Simulation summary

We ran r2SCAN with HSE06 band edges on Zn on Ge's site in stannite Cu2ZnGeS4 (I-42m) (in the growth that favours it most) (remark: further charges may be stable) and found that its defect formation energy at mid-gap is 1.09 eV.
We ran r2SCAN+rVV10 with HSE06 band edges on a F_{Te} center in monoclinic Ca5BaTe6 (C2/m, #12) (4i site at (0.26, 0, 0.74), under the growth conditions most favorable for the defect) (remark: further charges may be stable) and found that its defect formation energy at mid-gap is 0.43 eV.
We ran r2SCAN+rVV10 with HSE06 band edges on an As_{Se} center in α-tin selenide (Pnma, #62) (at the chemical potential limit most favorable to the defect) (remark: further charges may be stable) and found that its defect formation energy at mid-gap is 0.35 eV.
When a V_{In} center in cubic spinel In5AgS8 (F-43m, #216) (4c site (0.25, 0.25, 0.25), most favorable growth conditions for this defect) is calculated with r2SCAN with HSE06 band edges (remark: further charges may be stable), the defect formation energy at mid-gap is 1.84 eV.
We ran r2SCAN with HSE06 band edges on N on O's site in V2O5 (Cc) (site 4a at 0.33 0.5 0.32, in the growth that favours it most) (remark: further charges may be stable) and found that its defect formation energy at mid-gap is 3.46 eV.
When a F_{S} center in monoclinic ZnHgS2 (Cm, #8) (lattice site 2a (0.67 0 0.52), growth environment most favourable for its incorporation) is calculated with r2SCAN with HSE06 band edges, the defect formation energy at mid-gap is 0.57 eV.
We ran r2SCAN with HSE06 band edges on Zr on Si's site in 3C-SiC (F-43m) (in the growth that favours it most) and found that its defect formation energy at mid-gap is 3.51 eV.
When a Tm_{Sb} center in monoclinic CsSbPo2 (P21/c, #14) (at the chemical potential limit most favorable to the defect) is calculated with r2SCAN+rVV10 with HSE06 band edges, the defect formation energy at mid-gap is 0.81 eV.
When a Mg_{La} center in rhombohedral lanthanum oxyfluoride (at the chemical potential limit most favorable to the defect) is calculated with r2SCAN with HSE06 band edges (remark: further charges may be stable), the defect formation energy at mid-gap is 1.11 eV.
When interstitial F in Sn(PF6)F (P1) (in the growth that favours it most) is calculated with r2SCAN+rVV10 with HSE06 band edges, the defect formation energy at mid-gap is 1.48 eV.
When a N_{S} center in orthorhombic PdBaS2 (Cmcm, #63) (at the chemical potential limit most favorable to the defect) is calculated with r2SCAN+rVV10 with HSE06 band edges (remark: further charges may be stable), the defect formation energy at mid-gap is 3.20 eV.
We ran r2SCAN with HSE06 band edges on a V_{Sr} center in monoclinic TiSrSiO5 (C2/c, #15) (at the chemical potential limit most favorable to the defect) (remark: further charges may be stable) and found that its defect formation energy at mid-gap is 1.92 eV.
When a V_{Ga} center in tetragonal Ga2MgSiN4 (I-42m, #121) (at the chemical potential limit most favorable to the defect) is calculated with r2SCAN with HSE06 band edges, the defect formation energy at mid-gap is 6.94 eV.
When a Li_{Sr} center in cubic SrBa2SeO6 (Fm-3m, #225) (at the chemical potential limit most favorable to the defect) is calculated with r2SCAN with HSE06 band edges, the defect formation energy at mid-gap is -0.25 eV.
When interstitial O in InVO4 (Cmcm) (in the growth that favours it most) is calculated with r2SCAN with HSE06 band edges, the defect formation energy at mid-gap is 2.75 eV.
We ran r2SCAN with HSE06 band edges on a H_{i} center in xenotime yttrium phosphate (I41/amd, #141) (at the chemical potential limit most favorable to the defect) and found that its defect formation energy at mid-gap is 2.16 eV.
We ran r2SCAN+rVV10 with HSE06 band edges on a H_{i} center in hexagonal BaTe (barium telluride) (P63/mmc, #194) (at the chemical potential limit most favorable to the defect) and found that its defect formation energy at mid-gap is 1.37 eV.
When a N_{Se} center in orthorhombic Ge4Se9 (Pca21, #29) (lattice site 4a (0.18 0.54 0.81), growth environment most favourable for its incorporation) is calculated with r2SCAN+rVV10 with HSE06 band edges (remark: further charges may be stable), the defect formation energy at mid-gap is 2.76 eV.
We ran r2SCAN with HSE06 band edges on a Ga_{Si} center in alpha-silicon nitride (6c site (0.09, 0.83, 0.29), most favorable growth conditions for this defect) (remark: further charges may be stable) and found that its defect formation energy at mid-gap is 0.45 eV.
We ran r2SCAN with HSE06 band edges on an O_{N} center in trigonal Zn2MgN2 (P-3m1, #164) (reservoirs: phases into which the host would decompose) (remark: further charges may be stable) and found that its defect formation energy at mid-gap is 0.80 eV.
We ran r2SCAN with HSE06 band edges on a Zn_{Cu} center in monoclinic MgCu2SiSeS3 (Cm, #8) (at the chemical potential limit most favorable to the defect) and found that its defect formation energy at mid-gap is 1.12 eV.
When N vacancy in ScAlN2 (Pmc21) (site 2a at 0 0.18 0.56, in the growth that favours it most) is calculated with r2SCAN with HSE06 band edges, the defect formation energy at mid-gap is 0.77 eV.
When a Cl_{O} center in rhombohedral BiYO3 (R3c, #161) (at the chemical potential limit most favorable to the defect) is calculated with r2SCAN with HSE06 band edges (remark: further charges may be stable), the defect formation energy at mid-gap is 2.29 eV.
We ran r2SCAN+rVV10 with HSE06 band edges on a V_{In} center in tetragonal In2Ba4Te2Se5 (P4/mbm, #127) (at the chemical potential limit most favorable to the defect) and found that its defect formation energy at mid-gap is 1.27 eV.
When a V_{Lu} center in rhombohedral NaLuS2 (sodium lutetium sulfide) (R-3m, #166) (at the chemical potential limit most favorable to the defect) is calculated with r2SCAN with HSE06 band edges (remark: further charges may be stable), the defect formation energy at mid-gap is 1.71 eV.
When a Fe_{Zn} center in monoclinic Au2ZnF8 (P21/c, #14) (at the chemical potential limit most favorable to the defect) is calculated with r2SCAN with HSE06 band edges, the defect formation energy at mid-gap is 0.64 eV.
When interstitial H in YSc5N6 (C2/m) (in the growth that favours it most) is calculated with r2SCAN with HSE06 band edges, the defect formation energy at mid-gap is 0.94 eV.
When a V_{Si} center in breyite (calcium metasilicate) (P-1, #2) (2i site at (0.27, 0.77, 0.98), under the growth conditions most favorable for the defect) is calculated with r2SCAN with HSE06 band edges (remark: further charges may be stable), the defect formation energy at mid-gap is 3.43 eV.
We ran r2SCAN with HSE06 band edges on a Sb_{Ge} center in cubic In6PtGe2O9 (Fm-3m, #225) (at the chemical potential limit most favorable to the defect) and found that its defect formation energy at mid-gap is 2.84 eV.
We ran r2SCAN with HSE06 band edges on a Cl_{O} center in orthorhombic PdCa2O4 (Pbam, #55) (4g, (x, y, z) = (0.21, 0.05, 0), μi fixed by the compound's decomposition phases) and found that its defect formation energy at mid-gap is 1.86 eV.
We ran r2SCAN with HSE06 band edges on an Al_{Ga} center in rhombohedral AlGaO3 (R32, #155) (at the chemical potential limit most favorable to the defect) (remark: Its formation energy is below zero at every Fermi level, so either the crystal takes up this defect in bulk, or a competing phase that would limit it isn't listed) and found that its defect formation energy at mid-gap is -0.14 eV.
When an O_{i} center in monoclinic Cu3POSe3 (Cm, #8) (at the chemical potential limit most favorable to the defect) is calculated with r2SCAN with HSE06 band edges (remark: further charges may be stable), the defect formation energy at mid-gap is 1.60 eV.